Computed values

Calculations on HgCdTe₂ (100) (P-4m2) [zincblende (110)] on an InGaP₂ (100) (P-4m2) [zincblende (110)] substrate, fit 2 with r2SCAN+rVV10 with HSE06 band edges yield a valence offset (film less substrate) of 0.426 eV and a conduction offset (film less substrate) of -0.923 eV.

Calculations on R-3 MgTiO3(0001) on P-3m1 Ge2Sb2Te5(0001) with r2SCAN+rVV10 with HSE06 band edges yield a valence offset (film less substrate) of -2.16 eV and a conduction offset (film less substrate) of 2.77 eV.

With r2SCAN+rVV10 with dielectric-dependent hybrid r2SCAN band edges, we obtain for AgInSe₂ (101) (I-42d) on a CdGeAs₂ (101) (I-42d) substrate, fit 2 (remark: this method missed its lab check) a valence offset (film less substrate) of -0.42 eV and a conduction offset (film less substrate) of 0.17 eV.

Calculations on SrF₂ (110) (Fm-3m) on a SrP (10-10) (P-62m) substrate with r2SCAN+rVV10 with HSE06 band edges yield a valence offset (film less substrate) of -7.25 eV and a conduction offset (film less substrate) of 0.687 eV.

With r2SCAN+rVV10 with HSE06 band edges, we obtain for OsSi (110) (P2₁3) on a ZnS (110) (F-43m) substrate a valence offset (film less substrate) of 2.08 eV and a conduction offset (film less substrate) of -0.528 eV.

Calculations on Sr₂B₂O₅ (101) (P2₁/c) on a Si₂N₂O (110) (Cmc2₁) substrate with r2SCAN+rVV10 with HSE06 band edges yield a valence offset (film less substrate) of -0.84 eV and a conduction offset (film less substrate) of -1.32 eV.

Calculations on Cu₂CdSnTe₄ (103) (I-42m) on a CrN (100) (Fm-3m) substrate with r2SCAN+rVV10 with HSE06 band edges yield a valence offset (film less substrate) of 0.70 eV and a conduction offset (film less substrate) of -0.40 eV.

Calculations on NdN (100) (Fm-3m) on a B₆O (01-12) (R-3m) substrate with r2SCAN+rVV10 with HSE06 band edges (remark: 4f levels left out) yield a valence offset (film less substrate) of 0.40 eV and a conduction offset (film less substrate) of -1.90 eV.

Calculations on Y₂SiO₅ (20-1) (C2/c) on a BaAl₂Te₄ (100) (P4/nbm) substrate with r2SCAN+rVV10 with HSE06 band edges yield a valence offset (film less substrate) of -2.39 eV and a conduction offset (film less substrate) of 2.16 eV.

With r2SCAN+rVV10 with HSE06 band edges, we obtain for SrSnO₃ (010) (Pnma) on a CsPbCl₃ (100) (Pm-3m) substrate a valence offset (film less substrate) of -2.46 eV.

Calculations on BaZnO₂ (01-12) (P3₁21) on an AlGaAs₂ (100) (P-4m2) [zincblende (110)] substrate with r2SCAN+rVV10 with HSE06 band edges yield a valence offset (film less substrate) of -1.70 eV and a conduction offset (film less substrate) of 0.528 eV.

With r2SCAN+rVV10 with dielectric-dependent hybrid r2SCAN band edges, we obtain for AlP (110) (F-43m) on a ZnS (110) (F-43m) substrate a valence offset (film less substrate) of 0.91 eV.

With r2SCAN+rVV10 with HSE06 band edges, we obtain for LuVO₄ (100) (I4₁/amd) on a HfO₂ (101) (P4₂/nmc) substrate a valence offset (film less substrate) of 0.25 eV and a conduction offset (film less substrate) of -1.63 eV.

Calculations on ZnSiAs₂ (100) (I-42d) on an InGaN₂ (100) (Pmc2₁) [wurtzite (11-20)] substrate with r2SCAN+rVV10 with HSE06 band edges yield a valence offset (film less substrate) of 1.02 eV and a conduction offset (film less substrate) of 1.12 eV.

With r2SCAN+rVV10 with HSE06 band edges, we obtain for BaSiF₆ (10-10) (R-3m) on an InOF (011) (Fddd) substrate a valence offset (film less substrate) of -2.47 eV and a conduction offset (film less substrate) of 4.70 eV.

Calculations on SiC₂N₄ (100) (Pn-3m) on a RuSi (100) (P2₁3) substrate with r2SCAN+rVV10 with HSE06 band edges yield a valence offset (film less substrate) of -1.50 eV and a conduction offset (film less substrate) of 3.37 eV.